Calculated properties

Q: What does r2SCAN+rVV10 give for I41/amd HfSiO4(101) on Im-3m W(110) (remark: this method missed its lab check)?
A: The cross-plane DC dielectric constant of the film is 11.6.

Task: estimate the r2SCAN+rVV10 result for a rhombohedral Al2O3(0001)/ML WS2 stack (remark: this method missed its lab check).
Answer: cross-plane DC dielectric constant of the film 11.3